Simulation summary

1. FrNbCl6 in C2/c, monoclinic: r2SCAN+SOC valence-band spin-splitting energy 0.00 meV, valence-band spin-splitting strength αv 0.00 eV Å, conduction-electron spin splitting 0.00 meV, k-linear conduction-band spin-splitting coefficient 0.00 eV Å
2. a-Hf17.4Zr8.5Al4.8Ti3.4O65.9: r2SCAN+rVV10 (remark: a learned potential made the glass) amorphous limit of thermal conductivity (Cahill–Pohl) at 300 K 1.0 W m⁻¹ K⁻¹, high-temperature limit of the Cahill-Pohl minimum thermal conductivity 1.2 W m⁻¹ K⁻¹, speed of sound (longitudinal) 5.48 km/s, transverse sound velocity 2.82 km/s
3. La8NSe4S3 in R-3m, rhombohedral: r2SCAN+rVV10 small-sphere absorption in water over the 400–700 nm range 27 μm²/μm³, small-sphere absorption in water over the 700–1350 nm range 14 μm²/μm³
4. Ag3PO4 in Pmn2_1, orthorhombic, electron transport: HSE06+SOC 300 K Seebeck coefficient when doped to 1e+18 carriers per cubic centimeter -386 uV/K, 300 K Seebeck coefficient when doped to 1e+19 carriers per cubic centimeter -197 uV/K, 300 K Seebeck coefficient when doped to 1e+20 carriers per cubic centimeter -60 uV/K
5. LiEuF3 in Pm-3m: r2SCAN meta-GGA me* 0.58 m0
6. ReOs3Ir3H6 in P6_3/m, hexagonal: r2SCAN meta-GGA net spin moment 0.0 μ_B/atom
7. (310)-oriented BaAu2SnSe4 surface in P422, tetragonal: r2SCAN meta-GGA surface energy 0.3 J m-2
8. langasite-type La3Ga5HfO14, hole carriers: r2SCAN+SOC 300 K Seebeck coefficient when doped to 1e+18 carriers per cubic centimeter 747 uV/K, 300 K Seebeck coefficient when doped to 1e+19 carriers per cubic centimeter 549 uV/K, 300 K Seebeck coefficient when doped to 1e+20 carriers per cubic centimeter 351 uV/K, 300 K Seebeck coefficient when doped to 1e+21 carriers per cubic centimeter 155 uV/K